DFT results

hexagonal Ti$_{3}$Rh$_{3}$Ge$_{2}$Si (space group P$\bar{6}$2m, #189) was studied in DFT (r2SCAN), where its electrons per atom (filled shells, Ti 3d) equals 2.8, its band centre from the Fermi level (filled shells, Ti 3d) equals -2.13 eV, its electrons per atom (filled shells, Rh 4d) equals 8.3, its band centre from the Fermi level (filled shells, Rh 4d) equals -3.36 eV, its electrons per atom (filled shells, Ge 4s) equals 1.4 and its band centre from the Fermi level (filled shells, Ge 4s) equals -9.74 eV.